Simulation summary

With PBEsol, we obtain for monoclinic mercury(II) molybdate [No. 13] a hole mass (harmonic mean over directions) of 0.977 m_e and a median energy of the optical transitions of 4.515 eV.

With LDA, we obtain for Mg2SiGeP2As2 [C2] a hole mass (harmonic mean over directions) of 0.248 m_e.

With LDA, we obtain for triclinic Na<sub>2</sub>H<sub>16</sub>SO<sub>12</sub> [No. 2] (remark: doubtful) a hole mass (harmonic mean over directions) of 5.636 m_e.

Calculations on monoclinic C<sub>8</sub>H<sub>6</sub>Se<sub>2</sub> [No. 14] (at a pressure of 4 GPa) with r2SCAN+D3(BJ) yield a hole mass (harmonic mean over directions) of 1.453 m_e.